trigonal intermetallic AuSn (P3m1); PBE; volume of the unit cell (12 atoms): 302.3 Å³
cubic yttrium monoselenide (Pm-3m); PBEsol (remark: doubtful); volume of the unit cell: 42.83 Å³; number of formula units Z: 1; volume per atom: 21.41 Å³